Calculated properties

According to r²SCAN, LaBaON (Pca2_1, no. 29) (temperature: 600 K) has a median mean free path (MFP) of heat-conducting phonons of 11 nm, a median speed of heat-carrying phonons of 2.2 km s⁻¹ and a median relaxation time τ of the heat carriers of 5.4 ps.

According to r2SCAN+rVV10, wurtzite CdTe (P63mc) (at 300 K) has a median mean free path (MFP) of heat-conducting phonons of 84 nm, a median speed of heat-carrying phonons of 1.4 km s⁻¹ and a median relaxation time τ of the heat carriers of 46 ps.

According to r²SCAN, MgZn2S3 (Cmc21) (at 600 K) has a median mean free path (MFP) of heat-conducting phonons of 120 nm, a median speed of heat-carrying phonons of 2.7 km s⁻¹ and a median relaxation time τ of the heat carriers of 41 ps.

At the r²SCAN level, RhCuSiS4 (Imma, no. 74) (temperature: 600 K) shows a median mean free path (MFP) of heat-conducting phonons of 66 nm, a median speed of heat-carrying phonons of 3.5 km s⁻¹ and a median relaxation time τ of the heat carriers of 17 ps.

According to r²SCAN, Al2S3 (R-3c) (at 600 K) has a median mean free path (MFP) of heat-conducting phonons of 9.2 nm, a median speed of heat-carrying phonons of 3.9 km s⁻¹ and a median relaxation time τ of the heat carriers of 2.1 ps.

According to r²SCAN, GaNd3O6 (Cmc2_1, no. 36) (temperature: 600 K) has a median mean free path (MFP) of heat-conducting phonons of 29 nm, a median speed of heat-carrying phonons of 2.7 km s⁻¹ and a median relaxation time τ of the heat carriers of 7.6 ps.

At the r²SCAN level, AlNa3As2 (Ibam, no. 72) (temperature: 300 K) shows a median mean free path (MFP) of heat-conducting phonons of 5.4 nm, a median speed of heat-carrying phonons of 2.0 km s⁻¹ and a median relaxation time τ of the heat carriers of 3.1 ps.

At the r2SCAN+rVV10 level, Ba4TeSe3 (Pmmm, no. 47) (temperature: 600 K) shows a median mean free path (MFP) of heat-conducting phonons of 14 nm, a median speed of heat-carrying phonons of 1.7 km s⁻¹ and a median relaxation time τ of the heat carriers of 7.5 ps.